Compound & Functional & Remark & Impurity–vacancy binding energy [eV] & Exchange barrier [eV] \\
\hline
Tl in Cu at 425 °C and +0.7 GPa & DFT (PBEsol) & positive pressure is hydrostatic tension & 0.402 & 0.292 \\